First-principles data

With DFT-r2SCAN, we obtain for PtAuZn (P2/m) a volume of the unit cell (6 atoms) of 92.40 Å³.
Calculations on Cu₃Co₄Ni₅ (Pmm2, #25) with DFT-PBEsol yield a unit cell volume of 127.5 Å³ and a number of atoms in the cell of 12.
Calculations on Sc₆BiSb₅ (C2/m, #12) with r2SCAN+rVV10 yield a cell volume V of 609.8 Å³ and a number of formula units Z of 2.
Calculations on Mg₂Co₃AlS₈ (R3̄m, #166) with DFT-r2SCAN yield a conventional cell volume (hexagonal axes, Z = 3) of 720.3 Å³.
Calculations on Cd₃B₂Ge₃C₂ (P6̄m2, #187) with PET-OMat-S (machine-learned potential) yield a conventional cell volume (10 atoms) of 159.5 Å³ and a volume per atom of 15.95 Å³.
With DFT-PBEsol, we obtain for Nb3Au (Pm-3n) a conventional cell volume of 138.5 Å³ and a number of atoms in the cell of 8.
Calculations on HfNbNi2Si4 (P4mm) with DFT-PBEsol yield a unit cell volume of 112.1 Å³ and a number of atoms in the cell of 8.
Calculations on PbSnSeTe (P21/m) with DFT-PBEsol yield a volume of the unit cell of 237.4 Å³, a number of atoms in the cell of 8 and a volume per atom of 29.68 Å³.
Calculations on Co₂PdFe₉ (P4/mmm, #123) with DFT-PBEsol yield a volume of the unit cell of 137.4 Å³, a number of formula units Z of 1 and a volume per atom of 11.45 Å³.
Calculations on Pb₃SnSSe₃ (Cm, #8) with DFT-HSE06 yield a volume of the unit cell of 453.5 Å³ and a number of formula units Z of 2.
With r2SCAN+D3(BJ), we obtain for CsTeSe3 (P21/c) a unit cell volume of 677.7 Å³, a number of atoms in the cell of 20 and a volume per atom of 33.89 Å³.
Calculations on CdGePBi (R3m, #160) with DFT-PBEsol yield a unit-cell volume (hexagonal axes, 12 atoms) of 296.6 Å³.
Calculations on AgNiAsCl (R3m, #160) with DFT-PBE yield a unit cell volume (hexagonal axes, Z = 3) of 224.1 Å³ and a volume per atom of 18.67 Å³.
With PBE+D3(BJ), we obtain for TiPt₃SSe₇ (P3m1, #156) a cell volume V of 241.5 Å³ and a number of atoms in the cell of 12.
Calculations on δ-titanium dihydride with LAK yield a unit cell volume of 87.72 Å³ and a number of atoms in the cell of 12.
Calculations on Fe₂NiPt (I4̄m2, #119) with DFT-r2SCAN yield a unit cell volume of 101.4 Å³ and a number of atoms in the cell of 8.
Calculations on ZrMoCSn (Pmm2, #25) with DFT-PBE yield a conventional cell volume of 79.02 Å³, a number of formula units Z of 1 and a volume per atom of 19.76 Å³.
Calculations on CrP (P63/mmc) with MACE-MPA-0 (machine-learned potential) yield a unit-cell volume (Z = 2) of 49.72 Å³.
Calculations on AcSi₂ (P6/mmm, #191) with DFT-PBE yield a unit-cell volume (Z = 1) of 71.01 Å³.
Calculations on Sc₂Se (P6₃/mmc, #194) with DFT-r2SCAN yield a cell volume V (Z = 2) of 137.3 Å³.
Calculations on K₂FeNb₅O₁₅ (Cmmm, #65) with PBE+U yield a cell volume (Z = 2) of 622.4 Å³.
With DFT-PBEsol, we obtain for Mg₆As₃Bi (R3̄m, #166) a cell volume V (hexagonal axes) of 745.7 Å³ and a number of atoms in the cell of 30.
With AM05, we obtain for 3R-LaCuO₂ a cell volume V (hexagonal axes, 12 atoms) of 213.4 Å³.
Calculations on CsLiCuF4 (P4/mmm) with DFT-PBE yield a unit cell volume (7 atoms) of 116.9 Å³ and a volume per atom of 16.70 Å³.
With PET-OMat-S+D3(BJ) (machine-learned potential), we obtain for As2SeSBr2 (Pm) a conventional cell volume of 154.5 Å³ and a number of formula units Z of 1.
Calculations on CdTi₂O₅ (Cmcm, #63) with SevenNet-0 (machine-learned potential) yield a unit cell volume of 485.8 Å³ and a number of atoms in the cell of 32.
With vdW-DF2, we obtain for KBiRu₂O₆ (P4/mmm, #123) a cell volume V (10 atoms) of 133.7 Å³.
With r2SCAN+rVV10, we obtain for Rb₆SnBr₈ (R3̄, #148) a conventional cell volume (hexagonal axes, 45 atoms) of 1705 Å³ and a volume per atom of 37.89 Å³.
Calculations on Zr₂V₃W (R3̄m, #166) with PET-OMat-S (machine-learned potential) yield a unit cell volume (hexagonal axes) of 308.0 Å³ and a number of atoms in the cell of 18.
With DFT-r2SCAN, we obtain for Sr(AsF₃)(AsF₆)₂ (P2₁2₁2₁, #19) a cell volume of 1247 Å³ and a number of atoms in the cell of 76.
With DFT-r2SCAN, we obtain for NaPS₂ (C2/c, #15) a conventional cell volume (Z = 4) of 347.6 Å³.
Calculations on Rb₃VCO₈ (Cm, #8) with PET-MAD-S 1.6 (machine-learned potential) yield a cell volume (26 atoms) of 430.8 Å³.